{"formula": "Au2BaMg2", "sg": "I4/mmm, #139", "xc": "DFT-r2SCAN", "nearest-neighbour bond length d(Mg–Au) [Å]": 2.77, "nearest-neighbour bond length d(Ba–Au) [Å]": 3.51}
{"formula": "SrBiSe2F", "sg": "P4/nmm", "case": "sheet, 1 layer", "xc": "r²SCAN+D3(BJ)", "surface electron affinity [eV]": 4.38}
{"formula": "rock salt tin selenide", "case": "-4.5% uniaxial strain along [111], other dimensions held", "xc": "DFT (LDA)", "frequency of the lowest Γ-point optical mode (negative values denote imaginary frequencies) [cm⁻¹]": 64.36}
{"formula": "M-terbium tantalate", "xc": "r²SCAN with the gap of HSE06, with independent particles", "k_film(193 nm)": 0.33, "refractive index n of the film at 193 nm": 2.87}
{"formula": "Pt3Sn(111) on top of rutile-type silica(110)", "xc": "r²SCAN+rVV10", "remark": "this method failed a lab check: a work of adhesion's change between two substrates", "W_sep [J m-2]": 0.75, "work of adhesion (lesser of the work of separation and twice the metal surface energy) [J m-2]": 0.75, "Young's contact angle [deg]": 124}
{"formula": "calcium metavanadate (CaV2O6)", "sg": "C2/m, #12", "xc": "DFT-r2SCAN", "frequency of the most intense IR-active phonon [cm⁻¹]": 487, "integrated intensity of the strongest infrared absorption band [km/mol]": 2345, "total integrated IR intensity [km/mol]": 9037, "highest polar LO phonon frequency [cm⁻¹]": 1051}
{"formula": "Al2At3", "sg": "I4_1/amd, #141", "xc": "DFT-r2SCAN", "remark": "without LO-TO splitting", "highest phonon wavenumber at q = 0 (without LO–TO splitting) [cm⁻¹]": 123}
{"formula": "AlAsHf4", "sg": "I422, #97", "xc": "DFT-r2SCAN", "V/N [A^3/atom]": 19.4}
{"formula": "amorphous Sb33As17Se50", "xc": "r²SCAN with HSE06's shift", "remark": "a learned potential made the glass; this method failed a lab check: Tauc gap, between like materials", "calculated Tauc optical gap [eV]": 1.196}
{"formula": "PbSSeZn", "sg": "P6_3mc, #186", "case": "at 3 GPa", "xc": "TPSSh", "calculated Eg (direct) [eV]": 2.122}
{"formula": "Cs4Zn3F10", "sg": "Cmce", "case": "(001) surface, ending in half a plane of F over Zn, from the bulk band edges", "xc": "DFT-HSE06", "surface electron affinity [eV]": 1.45}
{"formula": "zinc pyroarsenate (Zn2As2O7)", "sg": "C2/c, #15", "case": "vacant Zn site, site 8f at 0.18 0.31 0.71", "xc": "r²SCAN with HSE06 band edges", "zero-phonon line energy E_ZPL for capture of an electron by the defect with charge -1 [eV]": 2.18, "relaxation energy for electron capture in charge state -1 [eV]": 1.23, "mean phonon energy ħω for electron capture at q = -1 [meV]": 73, "lower limit on the Huang–Rhys factor for electron capture by a center of charge -1": 16.9, "classical barrier for electron capture by multiphonon emission at a center of charge -1 [eV]": 0.18, "luminescence peak if a centre of charge -1 captures an electron radiatively [eV]": 0.94}